{"compound": "trigonal InAl4BSb6", "space_group": "P3m1", "method": "r²SCAN", "lowest Γ-point phonon frequency excluding acoustic modes (imaginary reported as negative) [cm^-1]": 29.28}
{"compound": "orthorhombic ZrNiRuZn", "space_group": "Pmmm", "method": "r²SCAN", "density of states at the Fermi energy [per eV per atom]": 0.18}
{"compound": "monoclinic K2PuTiTe4", "space_group": "P2/m", "method": "r²SCAN+rVV10", "d_NN(Ti–Te) [Å]": 2.88, "d_NN(Pu–Te) [Å]": 3.11, "d_NN(K–Te) [Å]": 3.40}
{"compound": "monoclinic La2YZrAs4", "space_group": "P2/m", "method": "r²SCAN+rVV10", "occupation n_4s per As atom": 1.5, "normalized first moment of the occupied As 4s projected density of states about E_F [eV]": -10.73, "occupation n_4p per As atom": 3.8, "normalized first moment of the occupied As 4p projected density of states about E_F [eV]": -2.76}
{"compound": "tetragonal Ni12MgSi3", "space_group": "P4/mmm", "method": "GGA-PBEsol", "elastic stiffness c13 [GPa]": 172.9, "elastic stiffness c33 [GPa]": 290.5, "elastic stiffness c44 [GPa]": 134.9, "largest on-site spin moment [Bohr magnetons]": 0.214, "isotropic Poisson ratio (VRH)": 0.301, "polycrystalline P-wave velocity [km/s]": 6.568}
{"compound": "tetragonal GdC2", "method": "r²SCAN", "Gd 5d PDOS at E_F (states/eV/Gd atom)": 0.38, "Gd 4f PDOS at E_F (states/eV/Gd atom)": 0.068, "C 2p PDOS at E_F (states/eV/C atom)": 0.15}
{"compound": "cubic LiCoC4O4", "space_group": "P-43m", "method": "r²SCAN", "calculated E_g (direct) [eV]": 4.43}
{"compound": "C4H12N18O4Zn", "space_group": "P21/c", "method": "r²SCAN+rVV10 shifted to the HSE06 gap", "long-wavelength refractive index": 1.73, "optical dielectric constant": 3.00, "index of refraction n for 589 nm light": 1.76, "Δn (long-wavelength limit)": 0.372, "optical birefringence at 589 nm": 0.400, "Abbe coefficient": 36}
{"compound": "trigonal AlMoSbO6", "space_group": "P-31c", "method": "r²SCAN", "elastic stiffness C11 [GPa]": 390, "elastic stiffness C12 [GPa]": 186, "elastic stiffness C13 [GPa]": 158, "elastic stiffness C33 [GPa]": 302, "elastic stiffness C44 [GPa]": 128, "elastic stiffness C15 [GPa]": -4.2}
{"compound": "monoclinic Ta6Nb3Ru", "space_group": "P2_1/m", "method": "r²SCAN", "Ta 5d PDOS at E_F (states/eV/Ta atom)": 0.96, "Nb 4d PDOS at E_F (states/eV/Nb atom)": 1.03, "Ru 4d PDOS at E_F (states/eV/Ru atom)": 0.40}
{"compound": "trigonal Pb2CdSe2Te", "space_group": "P-3m1", "system": "neutral vacant cadmium site (Va_Cd), 24-atom cell, chemical potentials of the pure elements", "method": "HSE", "remark": "doubtful: it includes the strain energy of another functional's geometry", "energy of formation [eV]": 2.3}
{"compound": "trigonal HgZn3Se3Te", "space_group": "P3m1", "system": "bismuth replacing tellurium (Bi_Te), 1 of 4 replaced", "method": "LDA", "remark": "doubtful: the moment doesn't fit the electron count, so bands are partly filled on this k-mesh", "total spin moment m_s of the cell [Bohr magnetons]": 0.663, "largest on-site spin moment [Bohr magnetons]": 0.223}
{"compound": "orthorhombic Ti3B4", "space_group": "Immm", "method": "PBEsol+DMFT", "maximum dynamically screened moment of a d shell in the paramagnetic state [Bohr magnetons]": 0.085, "largest instantaneous d-electron local moment [Bohr magnetons]": 1.580}
{"compound": "monoclinic Sr3P14", "space_group": "P2_1/c", "system": "selenium replacing phosphorus (Se_P), site multiplicity 4, Wyckoff letter e, coordinates 0.43 0.55 0.82", "method": "r²SCAN with HSE06 band edges", "remark": "further charges may be stable", "ZPL energy for hole capture by the 0 charge state [eV]": 1.56, "reorganisation energy λ for hole capture by a centre of charge 0 [eV]": 0.64, "average phonon energy ⟨ħω⟩ for hole trapping at a defect of charge 0 [meV]": 16, "lower-bound Huang-Rhys factor for capture of a hole by the defect with charge 0": 39.6, "classical NMP hole-capture barrier (initial charge state 0) [eV]": 0.34, "peak photon energy emitted if hole capture by the 0 charge state is radiative [eV]": 0.93}
{"compound": "tetragonal SrAu2Si2", "space_group": "I4/mmm", "method": "r²SCAN", "percent expansion of the a axis for 1% volume expansion": 0.39, "Δc/c (%) per 1% ΔV/V": 0.21}
{"compound": "CeCr2Si2C", "space_group": "P4/mmm", "system": "(001) surface, ending in Ce over Si", "method": "r²SCAN", "workfunction [eV]": 2.5}
{"compound": "Sr3Lu4O9", "space_group": "R3", "method": "r²SCAN", "net magnetization [μ_B/atom]": 0.0}
{"compound": "orthorhombic CaYZn4", "space_group": "Imm2", "method": "r²SCAN", "calculated band gap [eV]": 0.0}
{"compound": "Pd5Ni", "space_group": "P4/mmm", "system": "(110) surface, 3.8 Å film", "method": "PBEsol+DMFT", "maximum dynamically screened moment of a d shell in the paramagnetic state [Bohr magnetons]": 0.893, "largest instantaneous d-electron local moment [Bohr magnetons]": 1.055}
{"compound": "hexagonal LaAg5", "space_group": "P6/mmm", "method": "r²SCAN", "width of the energy range where the principal components of Re ε differ in sign [eV]": 0.00, "average interband dielectric loss factor ε″ over the 800–2500 nm band": 37}
{"compound": "tetragonal Ta2MnFe5B2", "space_group": "P4/mbm", "method": "r²SCAN", "V_zz(Ta) [×10²¹ V/m²]": 11.5, "asymmetry parameter of the electric field gradient at Ta": 0.13, "magnitude of the Ta quadrupole coupling constant [MHz]": 879, "highest nuclear quadrupole resonance frequency of tantalum [MHz]": 188, "V_zz(B) [×10²¹ V/m²]": -0.31, "asymmetry parameter of the electric field gradient at B": 0.21}
{"compound": "Ag3TeSe", "space_group": "R32", "method": "r²SCAN", "solar absorptivity of the opaque material [%]": 61, "width of the energy range where the principal components of Re ε differ in sign [eV]": 0.69, "average interband dielectric loss factor ε″ over the 800–2500 nm band": 24}
{"compound": "hexagonal In2TeSe", "space_group": "P-6m2", "system": "In–Te antisite pair, charge: 0", "method": "r²SCAN+rVV10", "remark": "ends as another defect, in which an exchanged atom lies far from the site that it was given", "energy cost of swapping two nearby atoms [eV]": 2.01}
{"compound": "cubic ZnTe(100)/chalcopyrite MgGeAs2(001) stack", "method": "r²SCAN+rVV10", "shortest interfacial contact distance [Å]": 2.40}